DFT results

crystal & symmetry & method & theoretical least direct gap slope with log volume [eV] & hydrostatic bulk modulus [GPa] \\
\hline
Ag4Bi2O5 & Pnna & r2SCAN meta-GGA & -0.15 & 39.3 \\
CuInS$_3$Zr & Cmcm & r2SCAN meta-GGA & 5.85 & 39.4 \\
AuInSi$_2$Te$_6$ & C2/c & r2SCAN+rVV10 & -0.08 & 19.3 \\